Calculated properties

NiCu2Pt (P4/mmm) | optB86b-vdW | unit cell volume: 49.59 Å³ | number of atoms in the cell: 4